First-principles data

1. KScVCl6 (P-31c): r2SCAN+U+rVV10 site-projected magnetic moment of V 2.49 μB
2. RbPdPuS3 (P21/m): r2SCAN+rVV10 site-projected magnetic moment of Pd -0.15 μB, site-projected magnetic moment of Pu 4.19 μB